NiSbS in P213
functional: r2SCAN
number of electrons in occupied 3d states per Ni atom: 8.8
occupied Ni 3d band center relative to the Fermi level: -2.34 eV
number of electrons in occupied 5s states per Sb atom: 1.8
occupied Sb 5s band center relative to the Fermi level: -9.47 eV
number of electrons in occupied 5p states per Sb atom: 3.0
occupied Sb 5p band center relative to the Fermi level: -4.04 eV

cubic NbNi<sub>4</sub>Rh in F-43m, (110) slab, top layer 2 Ni, then NbNi<sub>2</sub>Rh and, on the other side, top layer NbNi<sub>2</sub>Rh, then 2 Ni
functional: r2SCAN
averaged surface energy E<sub>surf</sub>: 2.60 J m⁻²
mean tensile surface stress τ (in-plane average): 2.1 N/m